DFT results

- LiAgTa2O6 (space group R3): GGA-PBE conventional cell volume (hexagonal axes) 353.1 Å³, number of formula units Z 3
- Mg15V2O18 (space group C2/m): r2SCAN+U volume of the conventional unit cell 665.7 Å³, number of atoms in the cell 70
- Nb3VGa2C2 (space group P3m1): GGA-PBEsol volume of the unit cell 108.4 Å³, number of atoms in the cell 8
- GeSi7 (space group Pm): GFN1-xTB (tight binding) unit cell volume 178.4 Å³, number of formula units Z 1